Simulation summary

## LaRuCH2 (P4/mmm, no. 123)
r2SCAN+rVV10 results
unit cell volume: 57.60 Å³
number of atoms in the cell: 5
volume per atom: 11.52 Å³

## PbPt3S4 (Pmmm, no. 47)
DFT (PBEsol) results
unit cell volume (8 atoms): 168.0 Å³
volume per atom: 21.00 Å³

## CaMnP2O7 (calcium manganese pyrophosphate) (P-1, no. 2)
r2SCAN+U results
unit cell volume (22 atoms): 260.5 Å³
volume per atom: 11.84 Å³

## Sc4MgPt5 (P4/mmm)
r2SCAN meta-GGA results
unit cell volume: 173.0 Å³
number of formula units Z: 1
volume per atom: 17.30 Å³

## NiFe (Cmmm, no. 65)
MEAM (force field) results
unit cell volume: 138.2 Å³
number of formula units Z: 6

## CsHf2Te6 (Immm)
r2SCAN+rVV10 results
unit cell volume (Z = 2): 597.8 Å³

## CdGaBiSe (R3m, no. 160)
PET-OMat-S (machine-learned potential) results
unit cell volume (hexagonal axes): 383.8 Å³
number of atoms in the cell: 12

## KLiTa2O6 (R3)
DFT (PBEsol) results
unit cell volume (hexagonal axes): 369.5 Å³
number of atoms in the cell: 30
volume per atom: 12.32 Å³

## LaPd2ZnHg (F222)
HSE06 hybrid DFT results
unit cell volume (Z = 4): 422.1 Å³

## CdMoPoO6 (P-42_1m, no. 113)
r2SCAN+rVV10 results
unit cell volume (18 atoms): 250.7 Å³

## Zr6GaBi2 (P-62m, no. 189)
DFT (PBEsol) results
unit cell volume: 199.1 Å³
number of formula units Z: 1

## HfZn3AlGa2 (C2/c, no. 15)
r2SCAN meta-GGA results
unit cell volume (Z = 4): 496.2 Å³

## Ti2MoC2N (P2_1/m, no. 11)
r2SCAN meta-GGA results
unit cell volume: 119.8 Å³
number of atoms in the cell: 12
volume per atom: 9.980 Å³

## vacancy-ordered double perovskite cesium hexachlorotungstate(IV)
PET-OMat-S (machine-learned potential) results
unit cell volume: 1191 Å³
number of atoms in the cell: 36

## Gd2ScInO (P4/mmm, no. 123)
HSEsol results
remark: not the ground state
unit cell volume (Z = 1): 102.3 Å³

## YCd2AuSe4 (P-3m1, no. 164)
r2SCAN meta-GGA results
unit cell volume (8 atoms): 237.4 Å³